DFT results

| compound | symmetry | method | lowest optical phonon at the zone centre (negative if imaginary) [cm⁻¹] | lattice thermal conductivity across the c axis at 300 K [W/(m K)] |
|---|---|---|---|---|
| Hg3Cd3SeTe5 | P3m1, No. 156 | GGA-PBEsol | 15.79 | 1.380 |